Computed values

compound & symmetry & functional & volume of the unit cell (hexagonal axes) [Å³] & number of atoms in the cell \\
\hline
rhombohedral ZrNb3CrN5 & #160 & GGA-PBEsol & 309.2 & 30 \\